First-principles data

Formula & Symmetry & Functional & Result \\
\hline
hexagonal NaBa$_{6}$Sc & P-6m2 & PET-MAD-S 1.6 (machine-learned potential) & cell volume V 415.9 Å³; number of formula units Z 1 \\
Bi2Te3-type In$_{2}$Te$_{3}$ & - & LDA & cell volume V (hexagonal axes, 15 atoms) 441.5 Å³ \\
tetragonal CoMg$_{3}$In & P4/mmm & rVV10 & cell volume V (Z = 1) 115.5 Å³ \\
trigonal Na$_{3}$ScIr$_{2}$O$_{9}$ & P-3m1 & r2SCAN & cell volume V (Z = 1) 177.4 Å³; volume per atom 11.83 Å³ \\
CdZnSi2O6 & R3 & MACE-MPA-0 (machine-learned potential) & cell volume V (hexagonal axes) 321.5 Å³; number of atoms in the cell 30 \\
rhombohedral Sr$_{3}$CaN$_{2}$Br$_{2}$ & R-3m & r2SCAN & cell volume V (hexagonal axes) 1121 Å³; number of formula units Z 6 \\
monoclinic LuY$_{4}$Co$_{4}$Al$_{3}$ & Pm & r2SCAN & cell volume V (12 atoms) 232.6 Å³; volume per atom 19.38 Å³ \\
chalcopyrite CuInSe$_{2}$ & I-42d & PBE & cell volume V 407.5 Å³; number of atoms in the cell 16 \\
hexagonal ordered Ge$_{0.25}$Si$_{0.75}$ & P-6m2 & PBEsol & cell volume V 166.0 Å³; number of atoms in the cell 8; volume per atom 20.74 Å³ \\
trigonal SrNiSO$_{6}$ & P312 & HSE06 & cell volume V 101.9 Å³; number of atoms in the cell 9 \\
monoclinic NaPSe$_{2}$ & C2/m & r2SCAN & cell volume V (Z = 4) 424.1 Å³ \\
tetragonal SrHfO3 & I4/mcm & PBEsol & cell volume V (Z = 4) 267.6 Å³ \\